DFT results

1. Cu₂Ga₅O₂N (Cc, No. 9): DFT (r2SCAN) E_f -0.83 eV/atom
2. Rb2SrF2I2 (I4/mmm): DFT (r2SCAN) E_f -2.73 eV/atom
3. CaIrGaSn (Cmc2₁, No. 36): SevenNet-0 (machine-learned potential) E_f -0.62 eV/atom
4. InAlSe₃ (C2/m, No. 12): r2SCAN+rVV10 E_f -0.76 eV/atom
5. Ba₃Ag₄Al₄ (Cmcm, No. 63): DFT (r2SCAN) E_f -0.29 eV/atom
6. Sr₄AsI₅ (C2/m, No. 12): hybrid DFT (HSE06) E_f -1.86 eV/atom
7. Na₂Pd₃O₄ (Immm, No. 71): MS1 (remark: doubtful: the cell isn't fully relaxed) E_f -0.99 eV/atom
8. La₂V₂C₃ (C2/m, No. 12): DFT (PBEsol) E_f -0.34 eV/atom
9. Gd₂TiMoO₈ (I-4, No. 82): DFT (r2SCAN) E_f -3.21 eV/atom
10. Ag15CdIn15SnSe16S16 (C2), no spin: HSEsol E_f -0.52 eV/atom
11. ScMnFe₂Co₂ (Imm2, No. 44): DFT (r2SCAN) E_f -0.24 eV/atom
12. Zr₂V₄Si₃C₃ (C2/c, No. 15): DFT (r2SCAN) E_f -0.71 eV/atom